Crystal; Space group; Theory; Result
Pb4CdSe2Te3; I4mm; PBEsol; "unit-cell volume 603.9 Å³; number of formula units Z 2"
Hf3ZrO8; Amm2; PET-OMat-S+D3(BJ) (machine-learned potential); "unit-cell volume 266.3 Å³; number of formula units Z 2"
In2GaScN4; Amm2; r2SCAN-L; "unit-cell volume 229.1 Å³; number of formula units Z 2"
In5GaAs6; P3m1; PET-OMat-S (machine-learned potential); unit-cell volume (Z = 1) 344.7 Å³